We ran BLYP+U on ordered ZnS0.2Se0.8 [#160] and found that its volume is 23.8 Å³/atom. We ran PBE0 on a Mg–Sc defect pair (Mg_{Zr}–Sc_{Zr}) in monoclinic ZrO2 (remark: the host may rearrange around Mg_Zr–Sc_Zr(0); the host may rearrange around Mg_Zr(+1)) and found that its binding energy (positive if they attract) (Mg_Zr(+1) + Sc_Zr(-1) → Mg_Zr–Sc_Zr(0)) is 0.79 eV. Experiment gives Cu2CdGeS4 (Pmn21) a band gap of 2.05 eV (orthorhombic) and a density of 4.6 g/cm³ (orthorhombic, calculated from X-ray cell). When wurtzite-stannite Cu2CdGeS4 [Pmn21] is calculated with r2SCANh, the computed least direct gap is 1.55 eV, the density is 4.62 g/cm³ and the energy above competing phases is -16 meV/atom. We ran r2SCAN meta-GGA on CuAu8In2 [Immm] and found that its interband ε2 (0.5 eV) is 121, its interband ε2 (0.75 eV) is 42, its interband ε2 (1 eV) is 20, its interband ε2 (1.25 eV) is 13, its interband ε2 (1.5 eV) is 8.0 and its interband ε2 (2 eV) is 7.7. When a neutral Co-site vacancy in Co2Rh7 [#162] (supercell of 27 atoms) is calculated with r2SCAN+rVV10 (remark: not the ground state), the density of states within about 0.4 eV of the Fermi level is 1.268 states/eV per atom, the spin polarisation near the Fermi level is -5.25 %, the net spin moment of the cell is 20.97 μB and the largest spin moment on one atom is 2.277 μB. When P on Si's site in wadsleyite (Mg2SiO4) [Imma] is calculated with DD-RSH-CAM, the transition level above valence band (+1/-1) is 6.55 eV and the transition level below conduction band (+1/-1) is 2.30 eV. When Cs2SbCl6 [#141] is calculated with r2SCAN+rVV10, the shear modulus is 7.8 GPa, the Young's modulus is 19.7 GPa, the Poisson ratio is 0.26, the density is 3.63 g/cm³ and the hydrostatic bulk modulus is 13.8 GPa. We ran the study of a defect (r2SCAN, along one configuration coordinate) on As-site Cr in MgAs2 [#98] and found that its width of the defect's emission band at half its height, at 300 K is 0.40 eV and its defect's Huang-Rhys factor is 69.4.